According to r2SCAN, from the Fermi surface, PaPtCd (space group No. 189) has an average plasma frequency ω<sub>p</sub> of 2.30 eV.

At the r²SCAN level, scandium monoselenide (space group No. 194) shows an E<sub>f</sub> of -1.81 eV per atom.

At the r2SCAN+rVV10 level, TaSeF₃ (space group Imm2) shows an E<sub>f</sub> of -2.56 eV per atom.

According to r²SCAN, LaRh<sub>3</sub>In<sub>3</sub> (space group No. 139) has a D<sub>calc</sub> of 9.19 g/cm3, a cohesive energy of the solid of 4.54 eV per atom and a N(E<sub>F</sub>) of 0.46 per eV per atom.